Computed values

CaUMo4O16 (P2/c) by r2SCAN meta-GGA => energy above hull 0.0 meV/atom, cohesive energy 5.92 eV/atom, density 4.84 g/cm³, formation energy with spin-orbit coupling -2.497 eV/atom
Ba2HfZrS6 (Fm-3m) by r²SCAN+rVV10 => energy above hull 32 meV/atom, cohesive energy 5.69 eV/atom, density 4.91 g/cm³, formation energy with spin-orbit coupling -2.130 eV/atom
RbLiNpBr5 (C2/c) by r²SCAN+rVV10 => energy above hull 71 meV/atom, cohesive energy 3.71 eV/atom, density 4.29 g/cm³, formation energy with spin-orbit coupling -1.829 eV/atom
AgRhS2 (R-3m) by r2SCAN meta-GGA => energy above hull 0.0 meV/atom, cohesive energy 4.02 eV/atom, density 5.90 g/cm³
Sr3Sc2Si3O12 (Ia-3d) by r2SCAN meta-GGA => energy above hull 4 meV/atom, cohesive energy 6.49 eV/atom, density 4.23 g/cm³
TlZrS2F (P2_1/m) by r2SCAN meta-GGA => energy above hull 20 meV/atom, cohesive energy 4.88 eV/atom, density 5.25 g/cm³, formation energy with spin-orbit coupling -1.933 eV/atom
NaTlPb2Br6 (R3) by r²SCAN+rVV10 => energy above hull 63 meV/atom, cohesive energy 3.00 eV/atom, density 5.27 g/cm³, formation energy with spin-orbit coupling -1.064 eV/atom
Na2Ti(OH)6 (R-3) by r²SCAN+rVV10 => energy above hull 21 meV/atom, cohesive energy 4.27 eV/atom, density 2.47 g/cm³
LiPb2Br4Cl (C2/m) by r²SCAN+rVV10 => energy above hull 24 meV/atom, cohesive energy 3.18 eV/atom, density 6.06 g/cm³, formation energy with spin-orbit coupling -1.222 eV/atom
Ra2PuO2(PO4)2 (C2/m) by r²SCAN+U => energy above hull 0.0 meV/atom, density 6.18 g/cm³
Ag2SeF6 (C2/m) by r2SCAN meta-GGA => energy above hull 56 meV/atom, cohesive energy 2.97 eV/atom, density 5.17 g/cm³
Mg3Ni3MnO8 (R-3m) by r²SCAN+U => energy above hull 8 meV/atom, density 4.92 g/cm³
K2YCrSe4 (P2/m) by r²SCAN+rVV10 => energy above hull 60 meV/atom, cohesive energy 4.13 eV/atom, density 4.27 g/cm³
K2CrCl4 (potassium tetrachlorochromate(II)) (P4/mmm) by r²SCAN+U+rVV10 => energy above hull 30 meV/atom, density 2.24 g/cm³
PtSnS (P2_13) by r2SCAN meta-GGA => energy above hull 0.0 meV/atom, cohesive energy 4.62 eV/atom, density 9.81 g/cm³, formation energy with spin-orbit coupling -0.641 eV/atom; vs experiment: PtSnS (orthorhombic): density = 10.06 g/cm³ (X-ray density)
NaNdSe2 (R-3m) by r²SCAN+rVV10 (remark: 4f levels left out) => energy above hull 0.0 meV/atom, density 5.02 g/cm³
Rb2CaHgBr6 (P2_1/c) by r²SCAN+rVV10 => energy above hull 31 meV/atom, cohesive energy 3.01 eV/atom, density 4.46 g/cm³, formation energy with spin-orbit coupling -1.651 eV/atom
BaCr2AsO10 (P-1) by r2SCAN meta-GGA => energy above hull 57 meV/atom, cohesive energy 4.71 eV/atom, density 3.82 g/cm³
Ca3Mo2Si4O14 (C2/c) by r²SCAN+U => energy above hull 71 meV/atom, density 3.84 g/cm³
C12H21NO2 (P-1) by r²SCAN+rVV10 => energy above hull 152 meV/atom, cohesive energy 4.42 eV/atom, density 1.25 g/cm³
MoO2Cl2·H2O (Pmn2_1) by r²SCAN+rVV10 => energy above hull 0.0 meV/atom, cohesive energy 4.18 eV/atom, density 3.00 g/cm³
LiP (lithium monophosphide) (P2_12_12_1) by r2SCAN meta-GGA => energy above hull 7 meV/atom, cohesive energy 3.09 eV/atom, density 1.97 g/cm³; vs experiment: LiP (LiAs type, P21/c): density = 2.022 g/cm³ (single crystal, X-ray density, X-ray diffraction)
KMgAlH6 (P312) by r2SCAN meta-GGA => energy above hull 17 meV/atom, cohesive energy 2.50 eV/atom, density 1.36 g/cm³
K3NaPu2O6 (C2/c) by r²SCAN+U => energy above hull 0.0 meV/atom, density 6.10 g/cm³